First-principles data

We ran LDA+SOC on trigonal MgCdSnS₃ (P3m1) and found that its directionally averaged hole effective mass (harmonic mean) is 0.525 m_e.
When Cu2BeSnTe4 (I-4) is calculated with r2SCAN, the mass density is 5.87 g/cm^3, the formation energy with respect to competing phases is 14 meV atom⁻¹ and the cohesive energy per atom is 3.23 eV atom⁻¹.
When Pd on Ge's site in PdGeSeS2 (C2/m) is calculated with r2SCAN+rVV10 with HSE06 band edges, the free-to-bound emission linewidth at 300 K (electron capture in charge state 0) is 0.25 eV.
When tetragonal CuGa₂AsSe₂ (I4̄m2) is calculated with HSE06, the theoretical electronic band gap is 0.93 eV.
When Ti2Cu5Ni5 (Pmmm) (1 + 1 superlattice) is calculated with r2SCAN, the DOS within ~0.4 eV of E_F is 0.534 states/eV per atom.
We ran full matrix elements in PBEsol, on HSE06's bands on orthorhombic Y₂TeSe₂ (Immm) and found that its electron mobility calculated with full electron–phonon matrix elements is 80 cm²/(V s) and its μ_h from full matrix elements is 90 cm²/(V s).
We ran r2SCAN on rhombohedral Hf₃Cu₂Zn₇ (R3̄m) and found that its shortest Cu–Zn bond length is 2.47 Å, its shortest Zn–Zn distance is 2.50 Å, its shortest Hf–Cu bond length is 2.94 Å and its shortest Hf–Zn bond length is 2.95 Å.
When La2Rh4GaSn3 (P-4m2) is calculated with r2SCAN, the shear elastic modulus is 27.3 GPa, the Young's modulus of elasticity is 76.1 GPa, the Poisson's ratio σ is 0.39, the mass density is 8.75 g/cm^3, the inverse volume compressibility is 120 GPa and the A_U is 0.09.
We ran r2SCAN+rVV10 on rhombohedral Sn₂Sb (R3̄m) and found that its formation enthalpy is 0.02 eV atom⁻¹.
When tetragonal ScMg₁₂ (I4/mmm) is calculated with r2SCAN, the 3d-projected local density of states at the Fermi level per eV per scandium atom is 1.59.
When Li at the Cd position in tetragonal KCdSb (P4/nmm) is calculated with r2SCAN+rVV10 with HSE06 band edges, the (0/-1) charge transition level above the VBM is 0.03 eV and the (0/-1) charge transition level below the CBM is 0.34 eV.
We ran r2SCAN on monoclinic Nb₂NiSi₂ (C2/m) and found that its formation enthalpy is -0.74 eV atom⁻¹.
When monoclinic InIrBr₆ (C2) is calculated with r2SCAN+rVV10 shifted to the HSE06 gap, the direct optical absorption onset E_onset at 1 μm⁻¹ is 3.36 eV, the theoretical offset of the absorption onset above the band gap is 0.20 eV, the direct optical absorption onset E_onset at 10 μm⁻¹ is 3.54 eV, the direct optical absorption coefficient α at λ = 589 nm is 0.00 per μm and the ideal solar conversion efficiency of a 0.5 micron thick PV cell without phonon-assisted absorption is 2.0 %.
We ran r2SCAN+rVV10 on monoclinic Cs₂Li₂PaTe₄ (C2/m) and found that its normalized first moment of the occupied Te 5s projected density of states about the VBM is -10.70 eV, its occupation n_5p per Te atom is 4.8 and its normalized first moment of the occupied Te 5p projected density of states about the VBM is -2.16 eV.
We ran r2SCAN on LaRhCuSi2 (I-4m2) and found that its mean Bader basin volume V_Bader of La is 20.3 Å^3, its mean Bader basin volume V_Bader of Rh is 19.7 Å^3, its mean Bader basin volume V_Bader of Cu is 13.9 Å^3 and its mean Bader basin volume V_Bader of Si is 16.5 Å^3.
We ran r2SCAN on tetragonal Ca₅Sn₃ (I4/mcm) and found that its R at λ = 450 nm is 52 %, its R at λ = 550 nm is 57 %, its R at λ = 633 nm is 52 % and its R at λ = 650 nm is 51 %.